Calculated properties

[DFT-HSE06] LiInTe₂ (lithium indium telluride) (P3̄m1): lowest ω_opt(Γ) (< 0 if imaginary) = 82.60 cm-1
[rVV10] Se6 Sn2 Ti1 (C2/m): lowest ω_opt(Γ) (< 0 if imaginary) = -91.24 cm-1
[MACE-MPA-0 (machine-learned potential)] Fe1 Hf1 Ru1 Sc1 (F4̄3m): lowest ω_opt(Γ) (< 0 if imaginary) = 148.8 cm-1
[DFT-PBEsol] Zr2Co2Ag (Immm), +1.5% biaxial strain in the (001) plane: lowest ω_opt(Γ) (< 0 if imaginary) = 110.2 cm-1